| Formula | Method | Remark | Result | observed |
|---|---|---|---|---|
| LaPb3/InGaP2 (110) interface | r2SCAN with HSE06 band edges | this method failed its lab check | electron barrier 0.90 eV; hole barrier 0.84 eV | - |
| I41/a BaWO4 (001) contacted by Fm-3m Ni (100) | r2SCAN+rVV10 with HSE06 band edges | this method failed a lab check: a barrier's change between two metals on one substrate | electron barrier 1.70 eV; hole barrier 4.51 eV | - |
| Fd-3m Mg2GeO4 (111) contacted by P63mc MoN (11-20) | r2SCAN+rVV10 with HSE06 band edges | this method failed a lab check: a barrier's change between two metals on one substrate | electron barrier 0.32 eV; hole barrier 4.93 eV | - |
| P42/mnm Bi2MgO6 (100) contacted by Fm-3m LaSe (100) | r2SCAN+rVV10 with HSE06 band edges | this method failed a lab check: a barrier's change between two metals on one substrate | electron barrier -1.02 eV; hole barrier 2.08 eV | - |
| I-42d SiO2 (110) contacted by P63/mmc Tb (10-10) | r2SCAN+rVV10 with HSE06 band edges | this method failed a lab check: a barrier's change between two metals on one substrate; 4f levels left out | electron barrier 2.24 eV; hole barrier 5.59 eV | - |
| Tm/InGaP2 (110) interface | r2SCAN with HSE06 band edges | this method failed a lab check: a barrier's change between two contacts on one III–V crystal; this method failed a lab check: a barrier's change between two nitrides or other such compounds on Si or Ge; 4f levels left out | electron barrier 0.697 eV; hole barrier 1.04 eV | - |
| Fm-3m Pt(111) on Fm-3m HfO2(111) | r2SCAN+rVV10 with HSE06 band edges | this method failed a lab check: a barrier's change between two metals on one substrate | electron barrier 2.81 eV; hole barrier 2.62 eV | Pt on HfO2: Schottky barrier for electrons = 3.3 eV (film, from band gap minus valence band offset, XPS), Schottky barrier for holes = 2.8 eV (film, 298 K, insulator valence band top to Pt Fermi level, XPS valence band spectra) |
| C2/m NbAs2(20-1) on F-43m CdTe(110) | r2SCAN+rVV10 with HSE06 band edges | this method failed a lab check: a barrier's change between two metals on one substrate | electron barrier 0.29 eV; hole barrier 1.00 eV | - |
| WNi4 on O-terminated diamond(001) | r2SCAN with HSE06 band edges | this method failed its lab check | electron barrier 3.76 eV; hole barrier 1.53 eV | - |
| Li/Ge (001) interface | r2SCAN with HSE06 band edges | - | electron barrier 0.103 eV; hole barrier 0.549 eV | - |
| R-3 Zn2SiO4 (21-31) contacted by Im-3m Ta (110) | r2SCAN+rVV10 with HSE06 band edges | this method failed a lab check: a barrier's change between two metals on one substrate | electron barrier 0.49 eV; hole barrier 4.36 eV | - |
| F-43m ZnSe (100) contacted by P4/mmm TiAl (110) | r2SCAN+rVV10 with HSE06 band edges | this method failed a lab check: a barrier's change between two metals on one substrate | electron barrier 0.97 eV; hole barrier 1.37 eV | - |
| Pnma SrZnO2 (101) contacted by Cmcm Nb2B3 (010) | r2SCAN+rVV10 with HSE06 band edges | this method failed a lab check: a barrier's change between two metals on one substrate | electron barrier 0.27 eV; hole barrier 3.59 eV | - |
| R-3c GaF3 (01-12) contacted by P63/mcm Ti5Si3 (10-10) | r2SCAN+rVV10 with HSE06 band edges | this method failed a lab check: a barrier's change between two metals on one substrate | electron barrier 0.88 eV; hole barrier 6.89 eV | - |
| VSe2/ML α-In2Se3 (tetrahedral In down) junction | r2SCAN+rVV10 with HSE06 band edges | this method failed a lab check: a barrier's change between two contacts, against spectra | electron barrier 1.146 eV; hole barrier 0.392 eV | - |
| Pt3Sn (111)/lithium niobate-structured LiTaO3 (10−10) stack | r2SCAN+rVV10 with HSE06 band edges | - | electron barrier 2.02 eV | - |
| Pnma PtSi(100) on Fdd2 Ba3P4(010) | r2SCAN+rVV10 with HSE06 band edges | this method failed a lab check: a barrier's change between two metals on one substrate | electron barrier 0.79 eV; hole barrier 0.28 eV | - |
| Pt (001)/X2 oxyorthosilicate-structured Y2SiO5 (001) stack | r2SCAN+rVV10 with HSE06 band edges | - | electron barrier 4.09 eV | - |
| I4/mmm Sr2TiO4 (001) contacted by Pnma PdSi (011) | r2SCAN+rVV10 with HSE06 band edges | this method failed a lab check: a barrier's change between two metals on one substrate | electron barrier 0.104 eV; hole barrier 3.43 eV | - |
| Ta2B/InAlAs2 (001) interface | r2SCAN with HSE06 band edges | this method failed its lab check | electron barrier 0.52 eV; hole barrier 0.84 eV | - |
| R-3m Bi4Se3(0001) on R-3 MgPdF6(0001) | r2SCAN+rVV10 with HSE06 band edges | this method failed a lab check: a barrier's change between two metals on one substrate | electron barrier 0.53 eV; hole barrier 3.71 eV | - |
| NiGe/Si (001) interface | r2SCAN with HSE06 band edges | - | electron barrier 0.56 eV; hole barrier 0.56 eV | - |
| MgO–InGaSb2 interface | r2SCAN with hybrid band edges | a learned potential made the glass; this method failed its lab check | electron barrier 2.427 eV; hole barrier 3.113 eV | - |
| Fm-3m MgO (100) contacted by Fm-3m TbTe (100) | r2SCAN+rVV10 with HSE06 band edges | this method failed a lab check: a barrier's change between two metals on one substrate; 4f levels left out | electron barrier 2.35 eV; hole barrier 4.35 eV | - |
| Au3Cu/ZnSe (110) interface | r2SCAN with HSE06 band edges | this method failed its lab check | electron barrier 1.08 eV; hole barrier 1.21 eV | - |
| Ag (111)/wolframite-structured InTaO4 (010) stack | r2SCAN+rVV10 with HSE06 band edges | - | electron barrier 2.21 eV | - |
| YAs/AlN (0001) interface | r2SCAN with HSE06 band edges | this method failed its lab check | electron barrier 3.29 eV; hole barrier 2.32 eV | - |
| Fm-3m NaCl (100) contacted by P63/mmc Ru (0001), fit 2 | r2SCAN+rVV10 with HSE06 band edges | this method failed a lab check: a barrier's change between two metals on one substrate | electron barrier 2.67 eV; hole barrier 4.02 eV | - |
| HfN (100)/ML SnO junction | r2SCAN+rVV10 with HSE06 band edges | this method failed a lab check: a barrier's change between two contacts, against spectra | electron barrier 1.33 eV; hole barrier 2.65 eV | - |
| Pnma Na2S5 (110) contacted by P42/mnm RuO2 (110) | r2SCAN+rVV10 with HSE06 band edges | this method failed a lab check: a barrier's change between two metals on one substrate | electron barrier 1.94 eV; hole barrier 0.84 eV | - |
| P6/mmm Li3N (10-10) contacted by Fm-3m Cu (100), fit 2 | r2SCAN+rVV10 with HSE06 band edges | this method failed a lab check: a barrier's change between two metals on one substrate | electron barrier 1.18 eV; hole barrier 0.824 eV | - |
| F-43m BAs (110) contacted by Pm-3n Mo3Ga (110) | r2SCAN+rVV10 with HSE06 band edges | this method failed a lab check: a barrier's change between two metals on one substrate | electron barrier 1.19 eV; hole barrier 0.56 eV | - |